Calculated properties

P4/nmm LaOBr(001) on Pm-3m NiAl(110) | r²SCAN+rVV10 (remark: an idealized interface; this method failed its lab check) | frozen-ion inverse interfacial capacitance: 7.3 m²/F | clamped-ion equivalent oxide thickness change ΔEOT: 2.5 Å
R-3c Ga2O3(01-12)/Im-3m Nb(100) interface | r²SCAN+rVV10 (remark: an idealized interface; this method failed its lab check) | frozen-ion inverse interfacial capacitance: -1.5 m²/F | clamped-ion equivalent oxide thickness change ΔEOT: -0.5 Å